{"formula": "β-La2WO6", "case": "Ho replacing La, at (0.07, 0.08, 0.92) on Wyckoff site 4a, growth optimized to form this defect", "xc": "r2SCAN with HSE06 band edges", "remark": "further charges may be stable", "ΔEf(q = 0) with the Fermi energy at the VBM [eV]": 0.33}
{"formula": "LiBiMgO4", "sg": "Imma", "xc": "r2SCAN shifted to the HSE06 gap", "n (E ∥ a, λ = 589 nm)": 1.96, "real part of the refractive index for E ∥ b at 589 nm": 2.04, "nc(589 nm)": 2.14}